DFT results

Pt (100)–1L-PtSe₂ interface / r²SCAN+rVV10 / unrelaxed work of separation: 1.77 J/m² / spacing: 2.20 Å / work function of the contact: 5.80 eV / change of vacuum level on adding the sheet: -0.710 eV
Pt (111)–1L-ZrNCl interface / r²SCAN+rVV10 / unrelaxed work of separation: 0.422 J/m² / spacing: 3.16 Å / work function of the contact: 5.84 eV / change of vacuum level on adding the sheet: -0.661 eV
monolayer TiS3 on Pb(111) / r²SCAN+rVV10 / unrelaxed work of separation: 0.500 J/m² / spacing: 3.23 Å / work function of the contact: 3.81 eV / change of vacuum level on adding the sheet: 1.13 eV
monolayer InSe on Ti(10-11) / r²SCAN+rVV10 (remark: the sheet didn't stay whole) / unrelaxed work of separation: 4.914 J/m² / spacing: 1.385 Å / work function of the contact: 4.047 eV / change of vacuum level on adding the sheet: 1.037 eV
monolayer α-In2Se3 (tetrahedral In down) on 1T-TaSe2 / r²SCAN+rVV10 / unrelaxed work of separation: 0.246 J/m² / spacing: 3.411 Å / work function of the contact: 4.832 eV / change of vacuum level on adding the sheet: 1.288 eV
monolayer SnS on Ir(100) / r²SCAN+rVV10 (remark: the sheet didn't stay whole) / unrelaxed work of separation: 2.14 J/m² / spacing: 2.29 Å / work function of the contact: 5.75 eV / change of vacuum level on adding the sheet: -1.80 eV
Al (100)–1L-phosphorene interface / r²SCAN+rVV10 / unrelaxed work of separation: 0.642 J/m² / spacing: 2.58 Å / work function of the contact: 4.44 eV / change of vacuum level on adding the sheet: 0.188 eV
Zn (0001)–1L-α-In₂Se₃ (octahedral In down) interface / r²SCAN+rVV10 / unrelaxed work of separation: 0.550 J/m² / spacing: 2.932 Å / work function of the contact: 4.375 eV / change of vacuum level on adding the sheet: -0.571 eV
Ru (112̄0)–1L-InSe interface / r²SCAN+rVV10 (remark: the sheet didn't stay whole) / unrelaxed work of separation: 4.047 J/m² / spacing: 1.623 Å / work function of the contact: 4.468 eV / change of vacuum level on adding the sheet: 0.588 eV
Mo (100)–1L-SnSe interface / r²SCAN+rVV10 (remark: the sheet didn't stay whole) / unrelaxed work of separation: 4.20 J/m² / spacing: 1.87 Å / work function of the contact: 3.91 eV / change of vacuum level on adding the sheet: 0.357 eV
monolayer ZrSe3 on Mo(110) / r²SCAN+rVV10 (remark: the sheet didn't stay whole) / unrelaxed work of separation: 2.379 J/m² / spacing: 2.314 Å / work function of the contact: 4.734 eV / change of vacuum level on adding the sheet: 0.192 eV
Rh (111)–1L-PdSe₂ interface / r²SCAN+rVV10 (remark: the sheet didn't stay whole) / unrelaxed work of separation: 2.66 J/m² / spacing: 2.05 Å / work function of the contact: 5.21 eV / change of vacuum level on adding the sheet: 0.0784 eV
monolayer SnS2 on Tl(0001) / r²SCAN+rVV10 / unrelaxed work of separation: 0.620 J/m² / spacing: 2.79 Å / work function of the contact: 3.67 eV / change of vacuum level on adding the sheet: 1.42 eV
RuAl (110)–1L-HfS₂ interface / r²SCAN+rVV10 (remark: the sheet didn't stay whole) / unrelaxed work of separation: 1.867 J/m² / spacing: 2.102 Å / work function of the contact: 4.817 eV / change of vacuum level on adding the sheet: 0.236 eV
monolayer Sb2Te3 on Sb(0001) / r²SCAN+rVV10 / unrelaxed work of separation: 0.364 J/m² / spacing: 2.899 Å / work function of the contact: 4.183 eV / change of vacuum level on adding the sheet: 0.025 eV
Bi (0001)–1L-GaS interface / r²SCAN+rVV10 / unrelaxed work of separation: 0.218 J/m² / spacing: 3.46 Å / work function of the contact: 4.03 eV / change of vacuum level on adding the sheet: -0.0608 eV